Calculated properties

formula & symmetry & case & functional & remark & result \\
\hline
HfTiCSb & P-6m2 & - & r²SCAN & - & convex hull distance ΔE_hull 42 meV/atom; cohesive energy (E_coh) 6.09 eV atom⁻¹; N(EF) 0.55 per eV per atom; bare Sommerfeld coefficient 5.16 mJ/(mol K²); mass per unit volume 9.26 g/cm^3; formation energy with SOC -0.784 eV atom⁻¹ \\
Mg11Au4In9 & Cmmm & - & r²SCAN & - & convex hull distance ΔE_hull 8 meV/atom; cohesive energy (E_coh) 2.55 eV atom⁻¹; N(EF) 0.35 per eV per atom; bare Sommerfeld coefficient 19.7 mJ/(mol K²); mass per unit volume 6.80 g/cm^3; formation energy with SOC -0.306 eV atom⁻¹ \\
CaPtGeO6 & #163 & - & r²SCAN & - & lattice vibrational entropy at 50 K 9.9 J/(mol K); lattice vibrational entropy at 100 K 37.8 J/(mol K); lattice vibrational entropy at 200 K 104.4 J/(mol K); lattice vibrational entropy at 298 K 163.8 J/(mol K); lattice vibrational entropy at 600 K 297.0 J/(mol K); lattice vibrational entropy at 1000 K 405.9 J/(mol K) \\
Pd5Al with iron occupying 6 out of 20 palladium sites and tin occupying 1 out of 4 aluminum sites & - & - & r²SCAN & it fails the test of stability & volume change on formation from the elements -2.49 %; enthalpy of formation from the elements -0.342 eV/atom; energy above competing phases 0.11 eV/atom \\
La8RuIr2Pd & #10 & - & r²SCAN & - & convex hull distance ΔE_hull 40 meV/atom; cohesive energy (E_coh) 5.21 eV atom⁻¹; N(EF) 0.87 per eV per atom; bare Sommerfeld coefficient 24.5 mJ/(mol K²); mass per unit volume 7.01 g/cm^3; formation energy with SOC -0.523 eV atom⁻¹ \\
ZnMnTi(PO4)3 & #9 & - & r2SCAN+U & - & lattice vibrational entropy at 50 K 23 J/(mol K); lattice vibrational entropy at 100 K 77 J/(mol K); lattice vibrational entropy at 200 K 196 J/(mol K); lattice vibrational entropy at 298 K 301 J/(mol K); lattice vibrational entropy at 600 K 542 J/(mol K); lattice vibrational entropy at 1000 K 751 J/(mol K) \\
K2HfRuO6 & Fm-3m & - & PBEsol+DMFT & - & linear specific heat coefficient γ 33.30 mJ/(mol K²) \\
AgCdGaTe3 & #8 & - & r2SCAN+rVV10 & - & lattice vibrational entropy at 50 K 59.4 J/(mol K); lattice vibrational entropy at 100 K 127.2 J/(mol K); lattice vibrational entropy at 200 K 218.4 J/(mol K); lattice vibrational entropy at 298 K 275.4 J/(mol K); lattice vibrational entropy at 600 K 378.0 J/(mol K); lattice vibrational entropy at 1000 K 454.2 J/(mol K) \\
CaAuSn & #62 & - & r²SCAN & - & convex hull distance ΔE_hull 0.0 meV/atom; cohesive energy (E_coh) 3.72 eV atom⁻¹; N(EF) 0.29 per eV per atom; bare Sommerfeld coefficient 2.04 mJ/(mol K²); mass per unit volume 8.22 g/cm^3; formation energy with SOC -0.815 eV atom⁻¹ \\
TaNb2Zn & #99 & - & r²SCAN & - & convex hull distance ΔE_hull 70 meV/atom; cohesive energy (E_coh) 5.60 eV atom⁻¹; N(EF) 0.83 per eV per atom; bare Sommerfeld coefficient 7.80 mJ/(mol K²); mass per unit volume 10.56 g/cm^3; formation energy with SOC -0.028 eV atom⁻¹ \\
Sc4FeZn3 (1 1 0) surface & #123 & 6.8 Å film & PBEsol+DMFT & - & linear specific heat coefficient γ 20.240 mJ/(mol K²) \\
Li5MnI8 & #65 & - & r2SCAN+U+rVV10 & - & convex hull distance ΔE_hull 36 meV/atom; N(EF) 0.28 per eV per atom; bare Sommerfeld coefficient 9.4 mJ/(mol K²); mass per unit volume 4.46 g/cm^3; formation energy with SOC -1.111 eV atom⁻¹ \\
BiInS2 & #160 & - & r2SCAN+rVV10 & - & lattice vibrational entropy at 50 K 34.0 J/(mol K); lattice vibrational entropy at 100 K 76.4 J/(mol K); lattice vibrational entropy at 200 K 135.6 J/(mol K); lattice vibrational entropy at 298 K 173.2 J/(mol K); lattice vibrational entropy at 600 K 241.6 J/(mol K); lattice vibrational entropy at 1000 K 292.0 J/(mol K) \\
Nb3Mn5Co3Zn & #156 & - & PBEsol+DMFT & - & linear specific heat coefficient γ 44.05 mJ/(mol K²) \\
NiMnO2F2 & #13 & - & r2SCAN+U & - & lattice vibrational entropy at 50 K 3.0 J/(mol K); lattice vibrational entropy at 100 K 18.0 J/(mol K); lattice vibrational entropy at 200 K 61.8 J/(mol K); lattice vibrational entropy at 298 K 102.6 J/(mol K); lattice vibrational entropy at 600 K 192.0 J/(mol K); lattice vibrational entropy at 1000 K 265.2 J/(mol K) \\
C36 Laves phase HfZn2 & - & - & r²SCAN & - & isochoric heat capacity CV at T = 50 K 25.8 J/(mol K); isochoric heat capacity CV at T = 100 K 53.7 J/(mol K); isochoric heat capacity CV at T = 200 K 68.4 J/(mol K); isochoric heat capacity CV at T = 298 K 71.7 J/(mol K); isochoric heat capacity CV at T = 600 K 74.1 J/(mol K); isochoric heat capacity CV at T = 1000 K 74.7 J/(mol K) \\
Y6Bi5Sb & #12 & - & r2SCAN+rVV10 & - & convex hull distance ΔE_hull 0.0 meV/atom; cohesive energy (E_coh) 4.65 eV atom⁻¹; N(EF) 0.12 per eV per atom; bare Sommerfeld coefficient 3.4 mJ/(mol K²); mass per unit volume 7.62 g/cm^3; formation energy with SOC -1.169 eV atom⁻¹ \\
SnSi3 & P2/m & - & PET-OMAD-S (machine-learned potential) & - & lowest zone-center optical phonon frequency (negative if imaginary) 38.84 cm-1; average linear CTE at 300 K 3.357 ×10⁻⁶ K⁻¹; mode-averaged Grüneisen parameter at T = 300 K 0.459; Cp(300 K) 86.04 J/(mol K); entropy S at T = 298.15 K 104.40 J/(mol K) \\
In6TeO12 & #148 & - & r2SCAN, harmonic & - & harmonic vibrational entropy at 298 K from r2SCAN 388 J/(mol K); ω_max(Γ) (r2SCAN, no LO-TO splitting) 725 cm-1; phonon ω_min (r2SCAN, negative if imaginary, else 0) 0 cm-1; lowest Γ-point optical phonon frequency (r2SCAN, negative if imaginary) 95 cm-1; average phonon frequency ⟨ω⟩ calculated with r2SCAN 345 cm-1; vibrational zero-point energy at the r²SCAN level 64.2 meV/atom \\
TmWO3(PO4) & #4 & - & PET-OMat, harmonic, at constant volume, on a structure that the potential relaxed and DFT didn't & - & lattice specific heat Cv at 298 K (harmonic phonons, ML potential) 174 J/(mol K) \\
HfTa5 & #65 & - & r²SCAN & - & convex hull distance ΔE_hull 79 meV/atom; cohesive energy (E_coh) 7.62 eV atom⁻¹; N(EF) 1.28 per eV per atom; bare Sommerfeld coefficient 18.12 mJ/(mol K²); mass per unit volume 16.05 g/cm^3; formation energy with SOC 0.070 eV atom⁻¹ \\
FrNbV2O8 & #164 & - & r2SCAN+U & - & isochoric heat capacity CV at T = 50 K 61 J/(mol K); isochoric heat capacity CV at T = 100 K 118 J/(mol K); isochoric heat capacity CV at T = 200 K 190 J/(mol K); isochoric heat capacity CV at T = 298 K 227 J/(mol K); isochoric heat capacity CV at T = 600 K 272 J/(mol K); isochoric heat capacity CV at T = 1000 K 289 J/(mol K) \\
RaZn7Sc16O32 & #215 & - & PBEsol, harmonic & - & PBEsol first phonon gap edge ratio (upper/lower, 1 if gapless) 1; phonon zero-point energy (ZPE) with the PBEsol functional 63.4 meV/atom; PBEsol vibrational entropy S_vib at 298 K 1053 J/(mol K) \\
La2PdPtGe4 & #38 & - & r²SCAN & - & convex hull distance ΔE_hull 1 meV/atom; cohesive energy (E_coh) 5.09 eV atom⁻¹; N(EF) 0.33 per eV per atom; bare Sommerfeld coefficient 6.16 mJ/(mol K²); mass per unit volume 8.52 g/cm^3; formation energy with SOC -0.943 eV atom⁻¹ \\